DFT results

We ran r2SCAN meta-GGA on rhombohedral nickel aluminum silicide Ni₂AlSi₃ (space group #160) and found that its formation energy is -0.47 eV per atom.